DFT results

* CaPt₂Ge (calcium platinum germanide) in Cmcm: r2SCAN optical dielectric constant (real part, 633 nm) -2.6, imaginary part of the relative permittivity at 633 nm 17
* SrMg₄ intermetallic in I4/m: r2SCAN optical dielectric constant (real part, 633 nm) -21, imaginary part of the relative permittivity at 633 nm 12
* LuU₄O₄S₅ in I4/mmm: r2SCAN optical dielectric constant (real part, 633 nm) 6.6, imaginary part of the relative permittivity at 633 nm 0.77
* Ti₂RuPd intermetallic in P4/mmm: r2SCAN optical dielectric constant (real part, 633 nm) 5.2, imaginary part of the relative permittivity at 633 nm 17
* LaPd₂Al₉ intermetallic in I4₁/amd: r2SCAN optical dielectric constant (real part, 633 nm) -11, imaginary part of the relative permittivity at 633 nm 25
* Zn12Al17 in I-43m: r2SCAN optical dielectric constant (real part, 633 nm) -54, imaginary part of the relative permittivity at 633 nm 27
* ScFe₂P₂ (scandium iron phosphide) in I4/mmm: r2SCAN optical dielectric constant (real part, 633 nm) 4.9, imaginary part of the relative permittivity at 633 nm 15
* TiTa3Cr8 in R3m: r2SCAN optical dielectric constant (real part, 633 nm) 7.8, imaginary part of the relative permittivity at 633 nm 52
* Bi₃O₃S in R-3: r2SCAN optical dielectric constant (real part, 633 nm) 3.7, imaginary part of the relative permittivity at 633 nm 3.2
* Y₃RhIr₂ intermetallic in P4/mmm: r2SCAN optical dielectric constant (real part, 633 nm) -8.4, imaginary part of the relative permittivity at 633 nm 10
* LiBa₂Ag₃Sb₄ (lithium barium silver antimonide) in P-4m2: r²SCAN+rVV10 optical dielectric constant (real part, 633 nm) 8.8, imaginary part of the relative permittivity at 633 nm 6.8
* Ca₂Ni₃ intermetallic in Immm: r2SCAN optical dielectric constant (real part, 633 nm) -1.2, imaginary part of the relative permittivity at 633 nm 16
* Sc₂Ag₂Zn₁₅ intermetallic in R-3m: r2SCAN optical dielectric constant (real part, 633 nm) -0.68, imaginary part of the relative permittivity at 633 nm 20
* PtIrS₄ (platinum iridium sulfide) in C2/m: r²SCAN+rVV10 optical dielectric constant (real part, 633 nm) 7.9, imaginary part of the relative permittivity at 633 nm 9.3
* MnFeAl2 in P4/mmm: r2SCAN optical dielectric constant (real part, 633 nm) 3.9, imaginary part of the relative permittivity at 633 nm 19
* Ru₅Pt intermetallic in P-62m: r2SCAN optical dielectric constant (real part, 633 nm) -13, imaginary part of the relative permittivity at 633 nm 54
* Ba₂Pd₄In₃Sb (barium palladium indium antimonide) in P-4m2: r2SCAN optical dielectric constant (real part, 633 nm) -13, imaginary part of the relative permittivity at 633 nm 12
* Ba2Ag5In5 in Pmmm: r2SCAN optical dielectric constant (real part, 633 nm) -10, imaginary part of the relative permittivity at 633 nm 19
* Li₂CaIn intermetallic in Fm-3m: r2SCAN optical dielectric constant (real part, 633 nm) 3.4, imaginary part of the relative permittivity at 633 nm 15
* NbPt₂Cu intermetallic in P4/mmm: r2SCAN optical dielectric constant (real part, 633 nm) -8.8, imaginary part of the relative permittivity at 633 nm 26
* LaNiGeSi₂ in I4mm: r2SCAN optical dielectric constant (real part, 633 nm) 2.2, imaginary part of the relative permittivity at 633 nm 26
* AgAu₄Bi intermetallic in P6/mmm: r2SCAN optical dielectric constant (real part, 633 nm) -8.2, imaginary part of the relative permittivity at 633 nm 12
* BaLaIn₂Sn₂ intermetallic in P-3m1: r2SCAN optical dielectric constant (real part, 633 nm) 8.6, imaginary part of the relative permittivity at 633 nm 18
* Ca₃Pd₂Au₄ intermetallic in C2/m: r2SCAN optical dielectric constant (real part, 633 nm) -4.0, imaginary part of the relative permittivity at 633 nm 11
* ZrFe₄B (zirconium iron boride) in P6/mmm: r2SCAN optical dielectric constant (real part, 633 nm) -1.1, imaginary part of the relative permittivity at 633 nm 26
* HfTiCu2Sn4 in P4mm: r2SCAN optical dielectric constant (real part, 633 nm) 3.4, imaginary part of the relative permittivity at 633 nm 27
* Pt6AuB3 in P1: r2SCAN optical dielectric constant (real part, 633 nm) -1.2, imaginary part of the relative permittivity at 633 nm 21
* Ba₂Zn₃Ga intermetallic in Fmmm: r2SCAN optical dielectric constant (real part, 633 nm) -7.6, imaginary part of the relative permittivity at 633 nm 7.4
* Pt₃Bi₂Te₂ (platinum bismuth telluride) in C2/m: r2SCAN optical dielectric constant (real part, 633 nm) -7.6, imaginary part of the relative permittivity at 633 nm 22
* Au3ZnAl in Cmcm: r2SCAN optical dielectric constant (real part, 633 nm) -20, imaginary part of the relative permittivity at 633 nm 16
* TaMoMn₄ intermetallic in F-43m: r2SCAN optical dielectric constant (real part, 633 nm) 3.6, imaginary part of the relative permittivity at 633 nm 30
* Mg8Ru in I4/mmm: r2SCAN optical dielectric constant (real part, 633 nm) -12, imaginary part of the relative permittivity at 633 nm 33